Calculated properties

When WCl4 (P-1, #2) is calculated with r2SCAN+U+rVV10, the vibrational contribution to the free energy at 50 K is 34 meV per atom, the vibrational contribution to the free energy at 100 K is 29 meV per atom, the vibrational contribution to the free energy at 200 K is 9 meV per atom, the vibrational contribution to the free energy at 298 K is -21 meV per atom, the vibrational contribution to the free energy at 600 K is -155 meV per atom and the vibrational contribution to the free energy at 1000 K is -393 meV per atom. We ran r2SCAN+U on double perovskite Sr2YMoO6 and found that its vibrational contribution to the free energy at 50 K is 55 meV per atom, its vibrational contribution to the free energy at 100 K is 53 meV per atom, its vibrational contribution to the free energy at 200 K is 42 meV per atom, its vibrational contribution to the free energy at 298 K is 22 meV per atom, its vibrational contribution to the free energy at 600 K is -78 meV per atom and its vibrational contribution to the free energy at 1000 K is -267 meV per atom. When SrCo2(PO4)2 (P-1) is calculated with r2SCAN+U, the vibrational contribution to the free energy at 50 K is 84 meV per atom, the vibrational contribution to the free energy at 100 K is 82 meV per atom, the vibrational contribution to the free energy at 200 K is 72 meV per atom, the vibrational contribution to the free energy at 298 K is 56 meV per atom, the vibrational contribution to the free energy at 600 K is -27 meV per atom and the vibrational contribution to the free energy at 1000 K is -189 meV per atom. We ran r2SCAN on Ba2Sc2O5 (Ima2, #46) and found that its vibrational contribution to the free energy at 50 K is 53 meV per atom, its vibrational contribution to the free energy at 100 K is 50 meV per atom, its vibrational contribution to the free energy at 200 K is 38 meV per atom, its vibrational contribution to the free energy at 298 K is 17 meV per atom, its vibrational contribution to the free energy at 600 K is -85 meV per atom and its vibrational contribution to the free energy at 1000 K is -279 meV per atom. We ran r2SCAN on Cs2NaTlF6 (Fm-3m, #225) and found that its vibrational contribution to the free energy at 50 K is 32 meV per atom, its vibrational contribution to the free energy at 100 K is 27 meV per atom, its vibrational contribution to the free energy at 200 K is 6 meV per atom, its vibrational contribution to the free energy at 298 K is -25 meV per atom, its vibrational contribution to the free energy at 600 K is -165 meV per atom and its vibrational contribution to the free energy at 1000 K is -408 meV per atom. When HfVO4 (P2/c, #13) is calculated with r2SCAN+U, the vibrational contribution to the free energy at 50 K is 73 meV per atom, the vibrational contribution to the free energy at 100 K is 72 meV per atom, the vibrational contribution to the free energy at 200 K is 65 meV per atom, the vibrational contribution to the free energy at 298 K is 52 meV per atom, the vibrational contribution to the free energy at 600 K is -25 meV per atom and the vibrational contribution to the free energy at 1000 K is -182 meV per atom. When Pd2CrO6 (P-1) is calculated with r2SCAN+rVV10, the vibrational contribution to the free energy at 50 K is 75 meV per atom, the vibrational contribution to the free energy at 100 K is 73 meV per atom, the vibrational contribution to the free energy at 200 K is 67 meV per atom, the vibrational contribution to the free energy at 298 K is 53 meV per atom, the vibrational contribution to the free energy at 600 K is -21 meV per atom and the vibrational contribution to the free energy at 1000 K is -175 meV per atom. We ran r2SCAN on ZrIn3 (I4/mmm, #139) and found that its vibrational contribution to the free energy at 50 K is 21 meV per atom, its vibrational contribution to the free energy at 100 K is 15 meV per atom, its vibrational contribution to the free energy at 200 K is -11 meV per atom, its vibrational contribution to the free energy at 298 K is -48 meV per atom, its vibrational contribution to the free energy at 600 K is -207 meV per atom and its vibrational contribution to the free energy at 1000 K is -477 meV per atom.